Task: estimate the DFT (r2SCAN) result for Pd2AgZn2 (space group P4/mbm, no. 127).
Answer: EFG tensor eigenvalue Vzz for Pd -6.09 ×10²¹ V/m², EFG asymmetry parameter η at the Pd site 0.32, Pd quadrupolar coupling constant CQ (absolute value) 97.1 MHz, highest NQR transition frequency for Pd 28.6 MHz, EFG tensor eigenvalue Vzz for Ag 2.87 ×10²¹ V/m² and EFG asymmetry parameter η at the Ag site 0.00

Task: estimate the r2SCAN+rVV10 result for amorphous GeSbTe (atomic ratio Ge:Sb:Te = 34:12:54) (remark: a learned potential made the glass; this method failed its lab check; its conductivities tend to be low).
Answer: κAF(300 K) 0.162 W/m·K and 300 K thermal diffusivity 0.129 mm²/s

Q: What does r2SCANh give for Bi17Sc6SbO36 (space group P1)?
A: The net spin moment is 0.00 μ_B/atom.

Q: What does DFT (r2SCAN) give for SrRuRh2Ga4 (space group R-3m)?
A: The ρλ product along the least favorable axis is 168 ×10⁻¹⁶ Ω m².

Q: What does DFT (r2SCAN) give for ZrPTe (space group Immm, no. 71)?
A: The solar absorptivity of the opaque material is 58 %, the VLT (10 nm film) is 36 %, the spectral width of the indefinite-permittivity range is 0.00 eV and the average interband contribution to Im(ε) in the 800–2500 nm range is 15.

Q: What does DFT (r2SCAN) give for Ti3CoC (space group Cmcm)?
A: The mean Ti Bader volume is 10.5 Å3, the mean Co Bader volume is 20.6 Å3 and the mean C Bader volume is 13.3 Å3.

Task: estimate the DFT (r2SCAN) result for Ta substituting for Cu in delafossite CuAlO2 (space group R-3m) (6.25% Ta).
Answer: computed widest band gap in the vicinity of the Fermi level 0.672 eV and computed gap between the highest occupied and lowest unoccupied levels 0.292 eV

Q: What does r2SCAN+rVV10 give for Ba3GdInS6 (space group R-3c, no. 167) (at a temperature of 300 K)?
A: The size of cubic forces relative to harmonic forces in per cent for classical thermal motion is 18, the % of heat-carrying phonon scattering from 4ph processes is 4 and the percentage contribution of tunneling to thermal conductivity is 11.